Simulation summary

| Compound | Space group | Theory | Result |
|---|---|---|---|
| LiAg$_{2}$Ga$_{3}$O$_{6}$ | C2/m | MACE-MPA-0 (machine-learned potential) | volume of the unit cell 293.3 Å³; number of formula units Z 2; volume per atom 12.22 Å³ |
| vanadium carbide | P$\bar{6}$m2 | r2SCAN meta-GGA | volume of the unit cell (Z = 1) 18.58 Å³; volume per atom 9.292 Å³ |